DFT results

SrThN2 (P63/mmc) | r²SCAN+rVV10 | unit cell volume: 144.8 Å³ | number of atoms in the cell: 8
Mn4FeNi5 (#12) | MACE-MPA-0 (machine-learned potential) | unit cell volume (Z = 2): 249.7 Å³
HfAsTe (Immm) | DFT (r2SCAN) | conventional cell volume: 270.0 Å³ | number of atoms in the cell: 12 | volume per atom: 22.50 Å³
Mn8Ir9Ga2 (#99) | DFT (r2SCAN) | conventional cell volume (Z = 1): 269.6 Å³ | volume per atom: 14.19 Å³
SiSn (#164) | hybrid DFT (HSE06) | cell volume V: 216.0 Å³ | number of formula units Z: 4
Al2GeSiO7 (#8) | DFT-PBEsol | volume of the unit cell: 232.2 Å³ | number of formula units Z: 2
Mg2NbAs3 (Cmc21) | PET-MAD-S 1.6+D3(BJ) (machine-learned potential) | unit cell volume (24 atoms): 564.2 Å³
Ti(SeO3)2 (#14) | DFT (r2SCAN) | conventional cell volume (Z = 2): 254.3 Å³